DFT results

Task: estimate the r2SCAN result for trigonal SrPdIrO6 in P-31c (temperature: 300 K).
Answer: heat-carrier mean free path (median) 26 nm, median vg (heat carriers) 2.4 km s⁻¹ and thermal-conductivity-weighted median phonon lifetime 12 ps

Task: estimate the r2SCAN result for the triclinic Sc7Ti4N12 (011) surface in P-1.
Answer: γ_surf 1.6 J/m2

Q: What does dielectric-dependent PBE0 give for a-Mg0.7Si0.3O1.3 in contact with Si (remark: a learned potential made the glass; this method failed its lab check)?
A: The theoretical Eg of the dielectric is 7.026 eV.

Task: estimate the r2SCAN result for Ca3Pt7Cu2 in R-3m.
Answer: V/N 18 A^3/atom

Q: What does r2SCAN+U give for maricite sodium manganese phosphate in Pnma?
A: The density-of-states mass of conduction electrons is 0.49 m_e, the effective density of states in the conduction band at 300 K is 8.7e+18 cm^-3, the gap to the next-higher conduction band in the same spin channel is 0.88 eV, the hole effective mass mp* is 5.2 m_e, the mdh* is 4.4 m_e and the effective density of states in the valence band at 300 K is 2.4e+20 cm^-3.

Q: What does r2SCAN+rVV10 give for hexagonal potassium phosphide in P6_3/mmc?
A: The band gap pressure coefficient is 87.3 meV/GPa, the theoretical band gap volume deformation potential is -1.46 eV, the theoretical change in the smallest direct energy gap per unit volumetric strain is -1.85 eV and the hydrostatic bulk modulus is 16.7 GPa.

Task: estimate the r2SCAN+rVV10 with HSE06 band edges result for the Se_i defect in monoclinic K2AgAs3Se6 in P2_1/c (remark: further charges may be stable).
Answer: ZPL for capture of a valence-band hole (initial charge state -2) 1.45 eV, reorganization energy for hole capture by the q = -2 defect 0.47 eV, ⟨ħω⟩ (h⁺ capture, initial q = -2) 13 meV, lower limit of the Huang-Rhys parameter for hole capture at q = -2 35.3, classical barrier for nonradiative hole capture in charge state -2 0.52 eV and emission maximum assuming radiative hole capture by a center of charge -2 0.98 eV

Task: estimate the r2SCAN result for Li4AmAs2 in R-3m.
Answer: number of 6d electrons per americium atom in filled states 1.8, number of 5f electrons per americium atom in filled states 6.8, Am 5f-band center vs. EF (occupied states) -0.48 eV, number of 4s electrons per arsenic atom in filled states 1.5, As 4s-band center vs. EF (occupied states) -10.80 eV and number of 4p electrons per arsenic atom in filled states 4.4